First-principles data

silicon aluminum titanium oxynitride glass (Al/(Si+Al+Ti) = 0.17, Ti/(Si+Al+Ti) = 0.1, N/(N+O) = 0.33) by DFT (r2SCAN) (remark: a learned potential made the glass) -> formation energy -2.259 eV atom⁻¹